Calculated properties

formula, space group, method, remark, result
In5N2P3, Imm2, DFT (PBEsol), -, cell volume (20 atoms) 416.9 Å³
ScCu5, F-43m, r2SCAN meta-GGA, -, unit cell volume (Z = 4) 316.5 Å³
AlB2-type MoB2, -, DFT (PBEsol), -, unit-cell volume 25.91 Å³; number of formula units Z 1; volume per atom 8.638 Å³
Ti6Ga2N, P4/mmm, r2SCAN meta-GGA, -, cell volume 133.6 Å³; number of atoms in the cell 9
BaSrZr2O6, Pmm2, vdW-DF-cx, doubtful, unit cell volume 145.0 Å³; number of formula units Z 1
TlZnO(AsO4), Pnnm, r2SCAN meta-GGA, -, unit cell volume 479.4 Å³; number of atoms in the cell 32
PbGeAs2, I-42d, WC, -, unit cell volume (Z = 4) 417.7 Å³
Na2PdNiH6, P-3m1, r2SCAN meta-GGA, -, cell volume (10 atoms) 105.9 Å³; volume per atom 10.59 Å³
Li3H3I2ClBr3, Cm, PET-OMat-S+D3(BJ) (machine-learned potential), -, volume of the unit cell 577.2 Å³; number of atoms in the cell 24
Bi2PoTeSe, R-3m, r2SCAN+rVV10, -, unit cell volume (hexagonal axes) 1006 Å³; number of atoms in the cell 30
ErCuW2O8, P-1, HSE06 hybrid DFT, -, cell volume V 154.0 Å³; number of formula units Z 1; volume per atom 12.83 Å³
MgZr6Al, Amm2, EAM (force field), -, unit-cell volume (48 atoms) 1077 Å³